Computed values

LDA predicts that rhombohedral Ca3Ta2O8 (R-3m, #166) has a unit cell volume (hexagonal axes, 39 atoms) of 531.0 Å³.
HSE06 gives monoclinic LaYMo2N6 (Pm, #6) a unit cell volume of 159.7 Å³ and a number of formula units Z of 1.
r2SCAN gives Cu8SiSe6 (Pmn21) a unit cell volume of 531.9 Å³ and a number of formula units Z of 2.
PBEsol gives AgHg2AlS4 (I-42m) a unit cell volume of 366.8 Å³ and a number of formula units Z of 2.
r2SCAN gives orthorhombic Y3Sn4 (Cmcm, #63) a unit cell volume (28 atoms) of 767.8 Å³ and a volume per atom of 27.42 Å³.
r2SCAN predicts that tetragonal MgIn2Se4 (magnesium indium selenide) (I-42m, #121) has a unit cell volume (Z = 2) of 402.2 Å³.
r2SCAN predicts that cubic VCu7 (Fm-3m, #225) has a unit cell volume (Z = 4) of 384.5 Å³.
r2SCAN predicts that PbCd5Ti7O20 (P1) has a unit cell volume (33 atoms) of 377.8 Å³.
PBE gives monoclinic TaNb2VO10 (Pm, #6) a unit cell volume of 189.9 Å³ and a number of atoms in the cell of 14.
r2SCAN gives hexagonal Zr5CuSb3 (P63/mcm, #193) a unit cell volume of 374.0 Å³, a number of formula units Z of 2 and a volume per atom of 20.78 Å³.
PBEsol gives Sc3CoRuNi (I4/mmm) a unit cell volume (24 atoms) of 365.3 Å³.
EAM (force field) predicts that tetragonal Ti2Cu3 (I4/mmm, #139) has a unit cell volume (10 atoms) of 142.2 Å³.
HSE06 gives tetragonal Zr5TaAu2 (P-4m2, #115) a unit cell volume (8 atoms) of 161.5 Å³ and a volume per atom of 20.18 Å³.
LDA gives KF (Fm-3m) a unit cell volume (Z = 4) of 136.7 Å³.
LDA gives LaThNiN (Cmcm) a unit cell volume of 294.1 Å³ and a number of atoms in the cell of 16.
r2SCAN+rVV10 gives orthorhombic NaEu2Se3 (Immm, #71) a unit cell volume (12 atoms) of 323.8 Å³.